Calculated properties

DFT-r2SCAN gives CdNaAgSiS4 (I-4) a cell volume of 370.2 Å³ and a number of atoms in the cell of 16.
HISS gives Sr2Ga3Al (P-6m2) a cell volume of 158.2 Å³ and a number of atoms in the cell of 6.
revTPSS predicts that CsCaScF6 (P-6) has a cell volume of 125.6 Å³, a number of atoms in the cell of 9 and a volume per atom of 13.95 Å³.
PET-OMat-S (machine-learned potential) predicts that T2-Al2MgC2 (P-3m1) has a cell volume (Z = 1) of 57.70 Å³.
DFT-r2SCAN predicts that RbBeCmF6 (P21/m) has a cell volume of 263.5 Å³ and a number of atoms in the cell of 18.
DFT-PBEsol predicts that Al2ZnAu5 (Cmmm) has a cell volume (16 atoms) of 257.1 Å³.
DFT-HSE06 gives Cr4NbTi (F-43m) a cell volume of 317.7 Å³ and a number of formula units Z of 4.
PET-OMAD-S (machine-learned potential) predicts that Ti2ZrMo2N5 (C2/m) has a cell volume of 201.9 Å³ and a number of atoms in the cell of 20.